Calculated properties

NaPt2Se3 [P63mc]; hybrid DFT (HSE06); cell volume V (24 atoms) 556.6 Å³; volume per atom 23.19 Å³
La4Te2I3 [P-3m1]; optB86b-vdW; cell volume V 325.8 Å³; number of formula units Z 1; volume per atom 36.20 Å³
Mg3Ta6O11 [P-3m1, no. 164]; r²SCAN+rVV10; cell volume V (Z = 1) 234.4 Å³
indium bismuthide [P4/nmm, no. 129]; PET-MAD-S 1.6 (machine-learned potential) (remark: doubtful: it relaxed to a cell whose proportions differ from the given one's by over 8%); cell volume V (4 atoms) 127.2 Å³
CuBe3AlO5 [P63mc, no. 186]; DFT (r2SCAN); cell volume V 160.0 Å³; number of formula units Z 2; volume per atom 8.000 Å³
PbSi3Ge4 [R3m]; PET-OMAD-S (machine-learned potential); cell volume V (hexagonal axes, Z = 3) 563.2 Å³
MnFe2Co [I4/mmm, no. 139]; DFT (r2SCAN); cell volume V (8 atoms) 93.92 Å³
Y3Zn3Si [Imm2, no. 44]; DFT (r2SCAN); cell volume V (14 atoms) 307.9 Å³; volume per atom 21.99 Å³
zinc blende beryllium sulfide [F-43m, no. 216]; PBE+D3; cell volume V (8 atoms) 111.7 Å³
hafnium ditelluride [P-3m1, no. 164]; DFT (PBEsol); cell volume V (3 atoms) 85.85 Å³
Ti3Nb3HgIn [R3, no. 146]; DFT (r2SCAN); cell volume V (hexagonal axes) 434.6 Å³; number of atoms in the cell 24; volume per atom 18.11 Å³
RbNbO3 [R3m]; SevenNet-0+D3(BJ) (machine-learned potential); cell volume V (hexagonal axes, Z = 3) 208.5 Å³; volume per atom 13.90 Å³